Simulation summary

- GdFe4Al8 [I4/mmm, tetragonal]: r2SCAN meta-GGA minimum matching area A_min on diamond(001) for a misfit tolerance of 2% 63 Å², misfit strain for the best simple match to diamond(001) 18.5 %